Re (0001)/YN (100) interface; r2SCAN+rVV10; shortest distance across the interface: 2.10 angstrom; interface dipole (ID): 2.24 eV
YB6 (110)/MgO (100) interface, coincidence cell 2; r2SCAN+rVV10; shortest distance across the interface: 1.51 angstrom; interface dipole (ID): 3.03 eV